Simulation summary

- GeWO4 (Cc): r2SCAN+D4 magnetic moment 0.00 μB per formula unit
- CO2-III (Cmce): rev-vdW-DF2 magnetic moment 0.00 μB per formula unit
- FeIr4ZnGa2 (P4/mmm): LDA magnetic moment 4.07 μB per formula unit
- MgZr2N (R-3m): r2SCAN magnetic moment 0.00 μB per formula unit
- SrAuAs (P6_3/mmc): r2SCAN+rVV10 magnetic moment 0.00 μB per formula unit
- KAuH3 (I4/mmm): r2SCAN magnetic moment 0.00 μB per formula unit
- Rb3Pt4Tl2In (Cmmm): r2SCAN magnetic moment 0.00 μB per formula unit
- V3AgZn8 (P4/mmm): PBE (remark: doubtful; another spin order may be lower) magnetic moment 0.71 μB per formula unit
- Sr2MnO2Cl2 (I4/mmm): rVV10 (remark: other calculations of this phase find no net moment) magnetic moment 4.22 μB per formula unit
- La2RuAlO6 (P4/mmm): r2SCAN (remark: doubtful; another spin order may be lower) magnetic moment 0.89 μB per formula unit
- Sr4MnRe2O12 (R3m): r2SCAN (remark: another spin order may be lower) magnetic moment 5.00 μB per formula unit
- Dy2Mo3O12 (P-42_1m): HSE06 (remark: 4f moments left out) magnetic moment 0.00 μB per formula unit